GW (G0W0 from r²SCAN) predicts that ordered Hg$_{0.125}$Zn$_{0.875}$S$_{0.75}$Te$_{0.25}$ (P3m1) (ε$_{biax}$ = +2% in the (0001) plane) has a theoretical smallest direct gap of 1.281 eV. r²SCAN + spin-orbit coupling gives BiVO$_{4}$ (Cmcm) a valence spin splitting of 0.00 meV, a valence spin splitting coefficient α of 0.00 eV Å, a conduction spin splitting of 0.00 meV and a conduction spin splitting coefficient α of 0.00 eV Å. LDA gives VMnGa (I4mm) an elastic constant C13 of 161.0 GPa, an elastic constant C33 of 309.8 GPa, an elastic constant C44 of 100.3 GPa, a Poisson's ratio (Hill average) of 0.301, a longitudinal speed of sound in a polycrystal of 6.593 km/s and a transverse speed of sound in a polycrystal of 3.517 km/s. r2SCAN gives Ti$_{3}$NiO (Cmcm) a reflectance (450 nm) of 48 %, a reflectance (550 nm) of 52 %, a reflectance (633 nm) of 58 % and a reflectance (650 nm) of 58 %.